Ag2HgSnS2Se2 (space group P1), ordered, space group P1, 67% unlike pairs by DFT-r2SCAN → energy relative to the C2 order 24.42 meV/atom
palladium platinum sulfide (Pd3PtS4) (space group P42/m) by r2SCAN + SOC (remark: The undoped crystal's own electrons and holes change the coefficient by 10 μV/K or more up to 10¹⁹ per cm³ at 300 K, up to 10²⁰ at 600 K and up to 10²⁰ at 900 K, and the second set's often at heavier doping and lower temperature too. Those values, of which some even have their sign reversed, hang on the gap, and on giving electrons and holes the same relaxation time. r2SCAN usually makes a gap too narrow. HSE06 gives these bands a gap of 0.76 eV) → undoped carriers of each sign (300 K) 6.5e+18 per cm³, undoped carriers of each sign (600 K) 3.8e+19 per cm³, undoped carriers of each sign (900 K) 9.4e+19 per cm³
Be2AlGaSi2As6 (space group P1) by MACE-MPA-0 (machine-learned potential) → shear modulus (Hill average) 37.33 GPa, Young's modulus (Hill average) 95.79 GPa, Poisson's ratio (Hill average) 0.283, longitudinal speed of sound in a polycrystal 5.469 km/s, transverse speed of sound in a polycrystal 3.009 km/s, elastic Debye temperature 363.0 K
SrMnO(BO3) (space group Pnma) by r2SCAN+U → theoretical band gap 2.06 eV
YRu2Ga2B (space group P4/mmm) by DFT-r2SCAN → shear modulus 98.7 GPa, Young's modulus 246 GPa, Poisson ratio 0.25, density 7.84 g/cm³, hydrostatic bulk modulus 161 GPa, universal anisotropy index 0.60
Cu2UO2(PO4)2 (space group C2/m) by DFT-r2SCAN → shear modulus 35.4 GPa, Young's modulus 93.6 GPa, Poisson ratio 0.32, density 4.97 g/cm³, hydrostatic bulk modulus 71.8 GPa, universal anisotropy index 2.5
V6GeSb (space group Pm-3) by DFT-r2SCAN (remark: metallic, and in good metals electrons carry most of the heat) → bulk over shear modulus 2.43, longitudinal sound speed 6.34 km/s, transverse sound speed 3.27 km/s, mean sound speed 3.66 km/s, Debye temperature 451 K, minimum lattice thermal conductivity 1.2 W/(m K)
MoW2S4Se2 (space group P-3m1) by DFT-HSE06 (remark: doubtful: it includes the strain energy of another functional's geometry) → formation energy -0.45 eV per atom
BaNd2PtO5 (space group P4/mbm) by DFT-r2SCAN → strongest infrared line 587 cm-1, strongest infrared line's intensity 1545 km/mol, total infrared intensity 7183 km/mol, highest polar longitudinal frequency 693 cm-1
GaAs (gallium arsenide), Ti(Ga) by r2SCAN with HSE06 band edges → emission width at 300 K (electron capture at charge +1) 0.19 eV
AuAlGeSe4 (space group I-4) by DFT (LDA) → mean electron effective mass 0.11 electron masses
LiBC4N4 (lithium tetracyanoborate) (space group P-43m) by PET-OMat-S (machine-learned potential) → formation energy -0.11 eV per atom
YCu3P2 (space group C2/m) by DFT-r2SCAN → plasma frequency 2.43 eV, rms Fermi velocity 5.44 ×10⁵ m/s, resistivity times mean free path 47.0 ×10⁻¹⁶ Ω m², lowest plasma frequency 2.24 eV, highest plasma frequency 2.58 eV, resistivity times mean free path along best axis 42.9 ×10⁻¹⁶ Ω m²
NaLiBeGeSe4 (space group I-4) by DFT-PBEsol → mean electron effective mass 0.65 electron masses
strontium calcium oxide (SrCa5O6) (space group C2/m) by DFT-r2SCAN → gap slope with pressure -2.6 meV/GPa, theoretical gap slope with log volume 0.29 eV, theoretical least direct gap slope with log volume 0.74 eV, hydrostatic bulk modulus 112 GPa
TmSc2Bi (space group Cmcm) by DFT-r2SCAN (remark: 4f moments left out; the magnetic order is undecided) → largest atomic moment 0.44 μB, magnetisation 0.17 T, size of the spin polarisation at Fermi level 22 %, lead of parallel spins over the best other order 0.0 meV per magnetic atom
intermetallic Hf2Zr2Pt3Au (space group Fmm2) by DFT-PBEsol → density of states within about 0.4 eV of the Fermi level 0.837 states/eV per atom
intermetallic Ba2Ir2Sn (space group C2/c) by DFT-r2SCAN → volume 27.1 Å³ per atom
ferroelectric orthorhombic hafnium oxide, (Vac(Hf) + F(O)) complex by DFT-r2SCAN (remark: F_O–v_Hf(-5) may not be converged; F_O–v_Hf can rearrange into a lower defect; v_Hf(-4) may not be converged; v_Hf can rearrange into a lower defect) → binding energy (positive if they attract) (F_O(-1) + v_Hf(-4) → F_O–v_Hf(-5)) 0.59 eV
platinum mercury phosphide (Pt5HgP) (space group P4/mmm) by PBEsol + SOC → plasma energy (a) 3.9 eV, plasma energy (c) 3.5 eV
K0.5Na0.5Ta0.5Nb0.5O3/LaxY1−xScO3 (x = 0.5), pseudomorphic on KSbO3(001) by a dielectric-dependent hybrid + SOC → hole barrier from the first layer into the second 0.028 eV, theoretical first layer's gap 3.421 eV, theoretical second layer's gap 6.343 eV
GeSe2 (germanium diselenide) (space group Fdd2), temperature: 300 K by r2SCAN+rVV10 → frequency below which heat is carried (50%) 37 cm-1, frequency below which heat is carried (90%) 145 cm-1
cadmium mercury telluride (CdHg2Te3) (space group Cmc21) by r2SCAN0 → energy of mixing from CdTe and HgTe in the P63mc structure -1.355 meV/atom
CrGeTe3(0001)/CaMg2Sb2(0001) junction by r2SCAN+rVV10 → work of separation 0.40 J/m², shortest distance across 2.95 Å, interface dipole 0.84 eV